Computed values

compound; space group; method; remark; result
EuO6SrTi2; No. 225; SevenNet-l3i5 (machine-learned potential); -; "cell volume 489.2 Å³; number of atoms in the cell 40; volume per atom 12.23 Å³"
Be3Ir5Si2; No. 87; r2SCAN; -; "cell volume 463.2 Å³; number of atoms in the cell 40"
PdGa8Ge3Br32; C2/m; rev-vdW-DF2; -; "cell volume 2805 Å³; number of formula units Z 2; volume per atom 31.87 Å³"
Se; Pm-3m; PBEsol; -; "cell volume (1 atom) 21.62 Å³; volume per atom 21.62 Å³"
Co4Sc2TiZr; No. 123; SevenNet-0 (machine-learned potential); -; "cell volume 120.8 Å³; number of formula units Z 1"
C10H17N3O5; No. 2; r2SCAN+rVV10; -; "cell volume 583.8 Å³; number of atoms in the cell 70"
Ac3K2Se6Tl; No. 141; r2SCAN+rVV10; -; "cell volume 1583 Å³; number of atoms in the cell 48"
ScMg2Ti4C2; R-3m; r2SCAN; -; "cell volume (hexagonal axes) 440.1 Å³; number of formula units Z 3"
Al3RhS6; No. 148; r2SCAN; -; cell volume (hexagonal axes, Z = 3) 525.7 Å³
AsPZr; No. 62; r2SCAN; -; "cell volume 217.8 Å³; number of formula units Z 4"
HgMg3Pb2S6; No. 156; B3PW91; -; cell volume (12 atoms) 326.3 Å³
As2MgSi; No. 33; PBEsol; -; "cell volume 375.8 Å³; number of atoms in the cell 16"
Cs3NiO2(O2)2; P-1; r2SCAN+U; -; cell volume (20 atoms) 451.8 Å³
Ge4Nb3Ti3; No. 38; r2SCAN; -; cell volume (Z = 2) 326.0 Å³
BrI2Li3; No. 44; PBEsol; -; cell volume (Z = 2) 349.9 Å³
Ti5CoSi2; P-4m2; PET-OMat-S (machine-learned potential); -; "cell volume (8 atoms) 116.6 Å³; volume per atom 14.58 Å³"
HfNi4Si4Ti2Zr; No. 8; PBEsol; -; "cell volume 342.3 Å³; number of atoms in the cell 24"
HgMn4STe4; No. 160; HSE06; not the ground state; cell volume (hexagonal axes, 30 atoms) 937.4 Å³
NbWPtCu; Pmm2; MACE-MPA-0 (machine-learned potential); -; "cell volume (Z = 1) 60.63 Å³; volume per atom 15.16 Å³"
Hg4PbSe4Te; Imm2; LDA; -; "cell volume (Z = 2) 617.9 Å³; volume per atom 30.89 Å³"
Cd2S3TeZn2; No. 8; SevenNet-0 (machine-learned potential); -; "cell volume 403.3 Å³; number of formula units Z 2"
Al6C3P2; No. 166; MACE-MPA-0 (machine-learned potential); -; "cell volume (hexagonal axes) 475.2 Å³; number of formula units Z 3"
cubic O2Sn; No. 205; PBEsol; -; "cell volume 134.0 Å³; number of formula units Z 4; volume per atom 11.17 Å³"
orthorhombic PdS2; No. 61; rev-vdW-DF2; -; cell volume (Z = 4) 229.8 Å³
N4Th3; No. 166; MACE-MPA-0 (a learned potential that was trained on PBE), at its own relaxed structure and not DFT's; -; "cell volume (hexagonal axes) 358.7 Å³; number of atoms in the cell 21"
Si2CGe; Pmm2; r2SCAN; -; "cell volume 62.10 Å³; number of atoms in the cell 4"
orthorhombic CaO3Zr; No. 62; SCAN; -; "cell volume (20 atoms) 257.0 Å³; volume per atom 12.85 Å³"
Co6TaTi; No. 123; SevenNet-l3i5 (machine-learned potential); -; "cell volume (8 atoms) 95.27 Å³; volume per atom 11.91 Å³"
BeH5K3; No. 186; r2SCAN+rVV10; -; cell volume (Z = 2) 285.3 Å³
BaHfS3; P3m1; PET-OMat-S (machine-learned potential); -; "cell volume 127.6 Å³; number of formula units Z 1"
MgCoSb6; C2/c; r2SCAN+rVV10; -; "cell volume (32 atoms) 809.6 Å³; volume per atom 25.30 Å³"
HfTe2; No. 186; rev-vdW-DF2; -; cell volume (Z = 2) 182.6 Å³